Computed values

r2SCAN meta-GGA gives α-manganese(II) selenide (temp. 300 K) a median mean free path of heat carriers of 11 nm, a median speed of heat-carrying phonons of 2.5 km s⁻¹ and a median heat-carrier lifetime of 3.8 ps. r2SCAN+rVV10 gives Ge2TeS2 (space group Cc) (at 600 K) a median mean free path of heat carriers of 5.2 nm, a median speed of heat-carrying phonons of 1.3 km s⁻¹ and a median heat-carrier lifetime of 3.7 ps. r2SCAN+rVV10 gives Al1 Ga1 Sb2 (space group P4̄m2) (temp. 300 K) a median mean free path of heat carriers of 1000 nm, a median speed of heat-carrying phonons of 2.4 km s⁻¹ and a median heat-carrier lifetime of 430 ps. r2SCAN+rVV10 predicts that Ga2 S2 Te1 (space group I4₁md) (temp. 300 K) has a median mean free path of heat carriers of 150 nm, a median speed of heat-carrying phonons of 2.0 km s⁻¹ and a median heat-carrier lifetime of 63 ps.